Ti₄Ta₂O₁₃ (space group #46) was studied in HSE06, on the structure from r2SCANh, of the electrons alone, at long wavelengths, where its n (HSE06) equals 2.456 and its birefringence Δn calculated with HSE06 equals 0.132.